Calculated properties

Within r2SCANh, Al15BC8S8 (C2) is found to have a magnetic moment of 0.00 μB per formula unit.
LaTi2Al20 (Fd-3m) was studied in vdW-DF3-opt2, where its magnetic moment equals 0.00 μB per formula unit.
Within r2SCAN meta-GGA, Bi2TiO5 (Cmc21) is found to have a magnetic moment of 0.00 μB per formula unit.
CoRu (R-3m) was studied in WC (remark: not the ground state; doubtful), where its magnetic moment equals 0.56 μB per formula unit.
Within r2SCAN meta-GGA, TiFe2Co5 (I4/mmm) (remark: doubtful) is found to have a magnetic moment of 13.50 μB per formula unit.
KH2PO2 (C2/c) was studied in DFT (PBE), where its magnetic moment equals 0.00 μB per formula unit.
Cd2ZnSe3 (Imm2) was studied in HSE06 hybrid DFT, where its magnetic moment equals 0.00 μB per formula unit.
Within AM05, NiCu2Mn2O6 (R3) (remark: another spin order may be lower) is found to have a magnetic moment of 2.00 μB per formula unit.